Within PBE, Ta4PtB4 (Immm) is found to have a unit cell volume of 213.8 Å³, a number of formula units Z of 2 and a volume per atom of 11.88 Å³.